Simulation summary

[r2SCAN+U] Cu2MgO4 [I4_1/amd]: lattice thermal conductivity along the a axis at 300 K from the Boltzmann transport equation with r2SCAN+U = 34.23 W/m-K, b-axis lattice thermal conductivity κ_l at T = 300 K from Boltzmann transport theory at the r²SCAN+U level = 34.23 W/m-K, c-axis lattice thermal conductivity at 300 K from the Boltzmann transport equation with r2SCAN+U = 6.01 W/m-K, lattice thermal conductivity along the most conductive direction at 300 K (BTE, r2SCAN+U) = 34.23 W/m-K, MFP above which phonons contribute half of κ_L at 300 K from the Boltzmann transport equation with r²SCAN+U = 47.6 nm, r2SCAN+U BTE mean phonon thermal conductivity at 300 K neglecting phonon-isotope scattering = 25.36 W/m-K